First-principles data

At the r²SCAN+U level, MnVSb2O8 in Cmmm shows a valence-band separation Ev1 − Ev2 within the VBM spin channel of 0.23 eV.
According to r²SCAN+U, TbNiNpO6 in P-31c has a valence-band separation Ev1 − Ev2 within the VBM spin channel of 0.07 eV.
According to r²SCAN, SrCaFe2As2F2 in P4mm has a valence-band separation Ev1 − Ev2 within the VBM spin channel of 0.83 eV.
At the r²SCAN+U+rVV10 level, MnHBr4 in P-1, #2 shows a valence-band separation Ev1 − Ev2 within the VBM spin channel of 0.09 eV.
At the r²SCAN level, Sr2YBiCu2O7 in Ima2, #46 shows a valence-band separation Ev1 − Ev2 within the VBM spin channel of 0.00 eV.
At the r²SCAN+U level, Ca2Fe7O11 in C2/m, #12 shows a valence-band separation Ev1 − Ev2 within the VBM spin channel of 0.00 eV.
According to r²SCAN+U, Li2VCl4 in Cmmm has a valence-band separation Ev1 − Ev2 within the VBM spin channel of 0.00 eV.
According to r²SCAN, AgAlCr4S8 in F-43m has a valence-band separation Ev1 − Ev2 within the VBM spin channel of 0.00 eV.
At the r²SCAN+U+rVV10 level, Cs3InV2Cl9 in C2/m, #12 shows a valence-band separation Ev1 − Ev2 within the VBM spin channel of 0.07 eV.
According to r²SCAN+U, Na3Ni(AsO4)(CO3) in P21/m, #11 has a valence-band separation Ev1 − Ev2 within the VBM spin channel of 0.02 eV.
At the r²SCAN+U level, MnSnTeO6 in P-31c shows a valence-band separation Ev1 − Ev2 within the VBM spin channel of 0.00 eV.
According to r²SCAN+U, Ac3Al2MoO9 in P-3m1, #164 has a valence-band separation Ev1 − Ev2 within the VBM spin channel of 0.14 eV.
At the r²SCAN+U level, MnGa2TeO8 in Cmmm, #65 shows a valence-band separation Ev1 − Ev2 within the VBM spin channel of 0.36 eV.
At the r²SCAN+U level, RbNa2CeCl6 in R3, #146 shows a valence-band separation Ev1 − Ev2 within the VBM spin channel of 2.04 eV and an absolute energy difference between the majority- and minority-spin VBMs of 2.04 eV.